When hexagonal PtSc₂ [#189] is calculated with r²SCAN, the convex hull distance ΔE_hull is 55 meV per atom, the atomisation energy per atom is 5.57 eV atom⁻¹, the N(E_F) is 1.04 per eV per atom, the bare electronic specific heat coefficient γ is 7.38 mJ/(mol K²), the theoretical density is 7.72 g/cm^3 and the formation energy with SOC is -0.994 eV atom⁻¹.